Simulation summary

Formula  Method  Unit cell volume [Å³]  Number of atoms in the cell
omega-phase Ti  DFT (LDA)  47.57  3